Simulation summary

We ran r2SCAN+D3(BJ)-ATM on tetragonal Ag$_2$InGaTe$_4$ (space group I$\bar{4}$2m) and found that its unit cell volume is 509.8 Å³ and its number of formula units Z is 2.